First-principles data

PBE predicts that W2Si2CN4 (#194) has an E_form of -0.75 eV per atom. r2SCAN predicts that Ag3SbS4 (#31) has an E_form of -0.18 eV per atom.